Computed values

PBEsol+DMFT predicts that Mg$_{2}$Mo$_{3}$O$_{8}$ (space group C2/m, monoclinic) has an electronic heat capacity coefficient γ of 6.28 mJ/(mol K²).
PBEsol+DMFT predicts that CoAu$_{7}$ (space group I4/mmm, tetragonal) (in the CoPd$_{7}$ lattice) has an electronic heat capacity coefficient γ of 71.496 mJ/(mol K²).
PBEsol+DMFT gives NiAu$_{4}$Ag (space group P4/mmm, tetragonal) an electronic heat capacity coefficient γ of 9.270 mJ/(mol K²).
PBEsol+DMFT gives ZrNi$_{2}$As$_{2}$ (space group I4/mmm, tetragonal) an electronic heat capacity coefficient γ of 6.430 mJ/(mol K²).